DFT results

vdW-DF2 predicts that wurtzite CdS (space group P63mc) has a unit-cell volume of 111.8 Å³, a number of atoms in the cell of 4 and a volume per atom of 27.95 Å³.

SevenNet-0 (machine-learned potential) predicts that ordered Ba$_{0.5}$Sr$_{0.5}$TiO$_{3}$ (space group R3m) has a unit-cell volume (hexagonal axes) of 388.4 Å³ and a number of atoms in the cell of 30.

PET-OMat-S (machine-learned potential) gives VW$_{2}$CN$_{2}$ (space group P3m1) a unit-cell volume of 59.78 Å³ and a number of atoms in the cell of 6.

PBEsol gives CsNa2TaTeSe3 (space group Cm) a unit-cell volume of 521.4 Å³ and a number of atoms in the cell of 16.